We ran hybrid DFT (HSE06) on the phosphorus-phosphorus pair (PC–PC) in 4H-carborundum and found that its net spin moment (charge +2) is 0 μB.

We ran hybrid DFT (HSE06) on O on F's site next to a vacancy of Ca in CaF2 (space group Fm-3m) (remark: the host may rearrange around O_F–v_Ca(-1); O_F–v_Ca can rearrange into a lower defect; another spin is within 0.1 eV) and found that its net spin moment (charge -1) is 0 μB.

We ran hybrid DFT (HSE06) on F on O's site next to N on O's site in cubic Y2O3 (space group Ia-3) and found that its net spin moment (charge +3) is 1 μB, its net spin moment (charge +1) is 1 μB, its net spin moment (charge 0) is 0 μB and its net spin moment (charge -2) is 0 μB.

When the lanthanum-tungsten pair (LaHf–WHf) in hafnium zirconate (space group Pc) (ordered alloy structure) is calculated with hybrid DFT (HSE06) (remark: some electrons of La_Hf–W_Hf(-5) may be the host's own; La_Hf–W_Hf(-5) may not be converged), the net spin moment (charge -5) is 0 μB.

We ran hybrid DFT (HSE06) on the beryllium-tin pair (BeGa–SnIn) in CuAu-I ordered InGaAs₂ (space group P4̄m2) (ordered alloy structure) (remark: Be_Ga–Sn_In(0) can rearrange into a lower defect) and found that its net spin moment (charge 0) is 0 μB.

We ran hybrid DFT (HSE06) on the fluorine-nitrogen pair (FO–NO) in monoclinic hafnium(IV) oxide and found that its net spin moment (charge +5) is 1 μB, its net spin moment (charge +3) is 1 μB, its net spin moment (charge 0) is 0 μB and its net spin moment (charge -1) is 1 μB.

We ran hybrid DFT (HSE06) on the carbon-nitrogen pair (CB–NB) in hexagonal boron nitride and found that its net spin moment (charge +2) is 1 μB, its net spin moment (charge +1) is 0 μB, its net spin moment (charge 0) is 1 μB and its net spin moment (charge -1) is 0 μB.

We ran hybrid DFT (HSE06) on an oxygen-for-selenium substitution (OSe) in 2H-tungsten(IV) selenide and found that its net spin moment (charge 0) is 0 μB.

We ran hybrid DFT (HSE06) on Zn on Si's site next to interstitial Cr in diamond cubic Si (space group Fd-3m) and found that its net spin moment (charge +1) is 3 μB, its net spin moment (charge 0) is 4 μB and its net spin moment (charge -1) is 5 μB.

When an aluminum-for-magnesium substitution (AlMg) in rock-salt magnesium monoxide is calculated with hybrid DFT (HSE06), the net spin moment (charge +1) is 0 μB.

We ran hybrid DFT (HSE06) on the beryllium-yttrium pair (BeAl–YAl) in w-aluminium nitride (remark: the host may rearrange around Be_Al–Y_Al(+1)) and found that its net spin moment (charge +1) is 2 μB.

When Ga on As's site next to interstitial H in zinc-blende GaAs (space group F-43m) is calculated with hybrid DFT (HSE06), the net spin moment (charge 0) is 1 μB and the net spin moment (charge -1) is 0 μB.

When a hydrogen interstitial defect (Hᵢ) in zirconium(IV) silicate (space group I4₁/amd) is calculated with hybrid DFT (HSE06), the net spin moment (charge +1) is 0 μB and the net spin moment (charge -1) is 0 μB.

When a vacancy of Al next to a vacancy of As in zinc-blende AlAs (space group F-43m) is calculated with hybrid DFT (HSE06) (remark: another spin is within 0.1 eV), the net spin moment (charge +2) is 2 μB.

When the carbon-nitrogen pair (CGe–NGe) in diamond-cubic germanium (space group Fd3̄m) is calculated with hybrid DFT (HSE06), the net spin moment (charge 0) is 1 μB, the net spin moment (charge -1) is 0 μB, the net spin moment (charge -2) is 1 μB and the net spin moment (charge -3) is 0 μB.

We ran hybrid DFT (HSE06) on C on O's site next to Hf on In's site in bixbyite In2O3 (space group Ia-3) and found that its net spin moment (charge 0) is 1 μB.

When a hydrogen interstitial defect (Hᵢ) in cubic gallium(III) antimonide is calculated with hybrid DFT (HSE06), the net spin moment (charge +1) is 0 μB.

We ran hybrid DFT (HSE06) on the phosphorus-vacancy pair (PSi–VSi) in zinc-blende SiGe (ordered alloy structure) (remark: P_Si–v_Si can rearrange into a lower defect; another spin is within 0.1 eV) and found that its net spin moment (charge 0) is 1 μB.

We ran hybrid DFT (HSE06) on the magnesium-oxygen pair (MgSi–ON) in β-trisilicon tetranitride (space group P6₃/m) and found that its net spin moment (charge +1) is 2 μB, its net spin moment (charge 0) is 1 μB and its net spin moment (charge -1) is 0 μB.